DFT results

formula & space group & lab value & method & result \\
\hline
As2 O5 & No. 15 & As2 O5 (P212121): cohesive energy = 4.0329 eV per atom (0 K); As2 O5 (amorphous): density = 4.32 g/cm³ (298 K) & r2SCAN meta-GGA & mass density 4.79 g/cm^3; energy relative to competing phases 80 meV per atom; cohesive energy (E$_{coh}$) 3.98 eV atom⁻¹ \\
As1 La1 Te1 & No. 62 & - & r2SCAN+rVV10 & mass density 6.64 g/cm^3; energy relative to competing phases -58 meV per atom; cohesive energy (E$_{coh}$) 4.79 eV atom⁻¹ \\
Li2 Nb1 O6 Ru1 & No. 146 & - & r2SCAN meta-GGA & mass density 4.96 g/cm^3; energy relative to competing phases 23 meV per atom; cohesive energy (E$_{coh}$) 5.40 eV atom⁻¹ \\
CsZr2XeS4 & P2/m & - & r2SCAN meta-GGA & mass density 4.43 g/cm^3; cohesive energy (E$_{coh}$) 4.55 eV atom⁻¹; DOS at the Fermi level 0.36 per eV per atom \\
Al1 F6 Lu1 & No. 65 & - & r2SCAN meta-GGA & mass density 4.78 g/cm^3; energy relative to competing phases 78 meV per atom; cohesive energy (E$_{coh}$) 5.70 eV atom⁻¹ \\
Bi2 F7 Rb1 & No. 63 & - & r2SCAN meta-GGA & mass density 5.92 g/cm^3; energy relative to competing phases 41 meV per atom; cohesive energy (E$_{coh}$) 3.83 eV atom⁻¹ \\
P3 Ti3 V2 & No. 193 & - & GGA-PBE & mass density 5.15 g/cm^3; energy relative to competing phases 79 meV per atom; cohesive energy (E$_{coh}$) 5.68 eV atom⁻¹; DOS at the Fermi level 0.78 per eV per atom \\
K2 O9 V4 & No. 82 & - & r2SCAN+U & mass density 2.71 g/cm^3; energy relative to competing phases 42 meV per atom \\
Br2 O1 Ti1 & No. 44 & Br2 O1 Ti1 (phase not stated): density = 3.42 g/cm³ (293 K) & r2SCAN meta-GGA & mass density 4.03 g/cm^3; energy relative to competing phases 112 meV per atom; cohesive energy (E$_{coh}$) 4.54 eV atom⁻¹ \\
Be1 Cr2 O4 & No. 227 & Be1 Cr2 O4 (Pnma): density = 4420 kg/m³ & r2SCAN+U & mass density 4.74 g/cm^3; energy relative to competing phases 64 meV per atom \\
GdCu2In & Fm-3m & - & r2SCAN meta-GGA & mass density 9.08 g/cm^3; energy relative to competing phases 40 meV per atom; cohesive energy (E$_{coh}$) 3.88 eV atom⁻¹; DOS at the Fermi level 0.35 per eV per atom \\
Cs3 F9 Mo2 & No. 194 & - & r2SCAN+U & mass density 4.36 g/cm^3; energy relative to competing phases 42 meV per atom \\
Hf1 O6 Ti2 & No. 136 & - & r2SCAN+rVV10 & mass density 6.20 g/cm^3; energy relative to competing phases 42 meV per atom; cohesive energy (E$_{coh}$) 7.23 eV atom⁻¹ \\
At6 Fr2 Te1 & No. 186 & - & r2SCAN+rVV10 & mass density 7.04 g/cm^3; energy relative to competing phases 17 meV per atom \\
Cr1 F4 K2 & No. 139 & - & r2SCAN+U & mass density 3.08 g/cm^3; energy relative to competing phases 105 meV per atom \\
B2 Nb3 Ru5 & No. 127 & - & r2SCAN meta-GGA & mass density 10.08 g/cm^3; cohesive energy (E$_{coh}$) 6.83 eV atom⁻¹; DOS at the Fermi level 0.20 per eV per atom \\
Cd1 O4 Rb6 & No. 186 & - & r2SCAN meta-GGA & mass density 4.63 g/cm^3; energy relative to competing phases -36 meV per atom; cohesive energy (E$_{coh}$) 2.72 eV atom⁻¹ \\
Br2 F1 Rb1 & No. 123 & - & r2SCAN+rVV10 & mass density 3.81 g/cm^3; energy relative to competing phases 5 meV per atom; cohesive energy (E$_{coh}$) 2.65 eV atom⁻¹ \\
Be1 Sc2 Zn1 & No. 225 & - & r2SCAN meta-GGA & mass density 3.94 g/cm^3; cohesive energy (E$_{coh}$) 3.55 eV atom⁻¹; DOS at the Fermi level 0.709 per eV per atom \\
Fe2 Mg1 O4 & No. 160 & Fe2 Mg1 O4 (spinel, Fd-3m): density = 4.52 g/cm³ (X-ray density) & r2SCAN+U & mass density 4.45 g/cm^3; energy relative to competing phases 31 meV per atom \\
FeMoO4 & I-4m2 & FeMoO4 (β (MnMoO4 type, monoclinic), C2/m): density = 4.368 g/cm³ (X-ray density) & r2SCAN+U & mass density 2.26 g/cm^3; energy relative to competing phases 88 meV per atom \\
Sn3Se4 & I-43d & - & GGA-PBE & mass density 6.40 g/cm^3; energy relative to competing phases 110 meV per atom; cohesive energy (E$_{coh}$) 3.14 eV atom⁻¹; DOS at the Fermi level 0.54 per eV per atom \\
Ba2CoSbO6 & C2/m & - & r2SCAN+U & mass density 6.62 g/cm^3; energy relative to competing phases -9 meV per atom \\
CsAg2VTe4 & Pma2 & - & GGA-PBE & mass density 4.66 g/cm^3; energy relative to competing phases 0 meV per atom; cohesive energy (E$_{coh}$) 3.01 eV atom⁻¹ \\
C3 N2 Si4 Zn1 & No. 36 & - & r2SCAN meta-GGA & mass density 3.89 g/cm^3; energy relative to competing phases 64 meV per atom; cohesive energy (E$_{coh}$) 5.79 eV atom⁻¹ \\
C2 Dy1 Mn1 & No. 38 & - & r2SCAN meta-GGA & mass density 7.92 g/cm^3; energy relative to competing phases -16 meV per atom; DOS at the Fermi level 0.30 per eV per atom \\
Al1 O4 V1 & No. 2 & - & GGA-PBEsol & mass density 3.31 g/cm^3 \\
Br1 Cl1 Mn1 & No. 31 & - & r2SCAN+U+rVV10 & mass density 3.89 g/cm^3; energy relative to competing phases 31 meV per atom \\
YBiO4 & C2/c & - & r2SCAN+rVV10 & mass density 7.73 g/cm^3; energy relative to competing phases 39 meV per atom; cohesive energy (E$_{coh}$) 5.29 eV atom⁻¹ \\
spinel LiCrGeO$_4$ & No. 74 & LiCrGeO4 (spinel, Fd-3m): density = 4.72 g/cm³ (X-ray density) & r2SCAN meta-GGA & mass density 4.70 g/cm^3; energy relative to competing phases -31 meV per atom; cohesive energy (E$_{coh}$) 5.10 eV atom⁻¹ \\
SrYPd2 & R3 & - & DFT-LDA & mass density 6.89 g/cm^3; DOS at the Fermi level 0.44 per eV per atom \\
post-spinel NaMn$_2$O$_4$ & - & - & r2SCAN+U & mass density 4.61 g/cm^3; energy relative to competing phases -19 meV per atom \\